When orthorhombic Bi₂WO₆ (space group No. 29) is calculated with PBEsol, the maximum longitudinal piezoelectric constant e33 is 3.97 C m⁻², the maximum longitudinal piezoelectric coefficient d33 is 37.2 pC/N, the maximum longitudinal piezoelectric voltage coefficient is 79.6 mV m/N, the maximum shear piezoelectric coefficient is 61.7 pC/N, the hydrostatic piezoelectric coefficient dh is 44.4 pC/N and the highest piezoelectric coupling k² for thickness-longitudinal vibration is 31.3 %.